First-principles data

[r2SCAN+rVV10] B2SeS2 [R32]: calculated E_gap = 1.90 eV